How well do first-principles methods describe fcc Ir (Fm-3m)?

Bulk modulus
- calculated, optB86b-vdW: 368 GPa
- calculated, MACE-MPA-0 (machine-learned potential): 447.1 GPa
- calculated, PBEsol: 389.5 GPa
- calculated, HSE06: 399 GPa
- calculated, vdW-DF2: 245.3 GPa
- calculated, revPBE+D3: 388 GPa
- calculated, revPBE: 337.9 GPa
- calculated, vdW-DF-C09: 365.1 GPa
- calculated, r²SCAN+D3: 392 GPa
- calculated, rVV10: 321 GPa
- calculated, LDA: 406.1 GPa
- calculated, PBE: 350.6 GPa
- calculated, GFN1-xTB (tight binding): 212.1 GPa
- calculated, revTPSS: 391.6 GPa
- measured: 355 GPa (fcc)

Entropy at 300 K
- calculated, LDA: 34.56 J/(K mol Ir)
- calculated, PBE: 36.41 J/(K mol Ir)
- calculated, PET-OMAD-S (machine-learned potential): 34.24 J/(K mol Ir)
- calculated, r2SCAN: 35.68 J/(K mol Ir)
- calculated, PBEsol: 35.03 J/(K mol Ir)
- measured: 35.48 J/(mol K) (standard entropy, fcc, 298.15 K)
- measured: 8.48 cal/(mol K) (standard entropy, fcc, 298 K)
- measured: 35.505 J/(mol K) (standard entropy, 298.15 K)

C12
- calculated, rVV10: 213 GPa
- calculated, HSEsol: 278 GPa
- calculated, BEEF-vdW: 213 GPa
- calculated, PBE+D3: 250 GPa
- calculated, SevenNet-l3i5 (machine-learned potential): 300.5 GPa
- calculated, CHGNet 0.3.0 (machine-learned potential): 309.7 GPa
- calculated, r²SCANh: 258 GPa
- calculated, LAK: 205 GPa
- calculated, HSE06: 260 GPa
- calculated, PBEsol: 260.2 GPa
- calculated, vdW-DF2: 171.2 GPa
- calculated, revPBE+D3: 257 GPa
- calculated, PBE: 232.1 GPa
- calculated, LDA: 274.4 GPa
- measured: 242 GPa (fcc, 298 K)

Density
- calculated, PBEsol: 22.7 g/cm³
- calculated, r2SCAN: 22.47 g/cm³
- calculated, LDA: 22.83 g/cm³
- calculated, r²SCAN+rVV10: 22.67 g/cm³
- calculated, PBE: 22 g/cm³
- measured: 22.42 g/cm³ (fcc, 293 K)

Cohesive energy
- calculated, PBE: 7.34 eV/atom
- calculated, r²SCAN+rVV10: 7.6 eV/atom
- calculated, r2SCAN: 7.12 eV/atom
- measured: 159.9 kcal/mol, or 6.934 eV per atom (heat of atomization)

Shear modulus
- calculated, AM05: 250 GPa
- calculated, SevenNet-l3i5 (machine-learned potential): 122.7 GPa
- calculated, TPSS: 235.4 GPa
- calculated, LDA: 249.9 GPa
- calculated, revTPSS: 250 GPa
- calculated, PBEsol: 243.2 GPa
- calculated, PBE: 221.6 GPa
- calculated, PW91: 205.7 GPa
- calculated, HSE06: 263 GPa
- calculated, r²SCAN0: 284 GPa
- calculated, MS2: 253 GPa
- calculated, OFR2: 236 GPa
- calculated, BLYP: 179 GPa
- calculated, r2SCAN: 239 GPa
- measured: 214 GPa
- measured: 210 GPa (fcc, 298 K, annealed)
- measured: 208 GPa (293 K)
- measured: 209 GPa (fcc)